MnNi5P in P4/mmm was studied in MACE-MPA-0 (machine-learned potential), where its unit cell volume (Z = 1) equals 81.88 Å³ and its volume per atom equals 11.70 Å³.
Al4 Ba6 Lu2 O15 in P2/c, No. 13 was studied in DFT (r2SCAN), where its unit cell volume (54 atoms) equals 835.4 Å³.
Within hybrid DFT (HSE06), Mo10 W1 in C2/m, No. 12 is found to have a unit cell volume of 339.7 Å³ and a number of formula units Z of 2.
Al4 Ta1 in R-3m, No. 166 was studied in optB88-vdW, where its unit cell volume (hexagonal axes) equals 255.9 Å³, its number of atoms in the cell equals 15 and its volume per atom equals 17.06 Å³.
Pt6In2Ga2B in R-3m was studied in DFT (r2SCAN), where its unit cell volume (hexagonal axes) equals 565.6 Å³, its number of formula units Z equals 3 and its volume per atom equals 17.14 Å³.
C10H4F2O2S in Pnma was studied in HSE06+D3, where its unit cell volume equals 869.8 Å³ and its number of atoms in the cell equals 76.
Cl3 H2 S1 Sb1 in P21/m, No. 11 was studied in r²SCAN+D4, where its unit cell volume equals 334.5 Å³, its number of formula units Z equals 2 and its volume per atom equals 23.89 Å³.
Within r²SCAN+SOC, Mo5 Ti3 in C2, No. 5 is found to have a unit cell volume (Z = 2) of 251.6 Å³.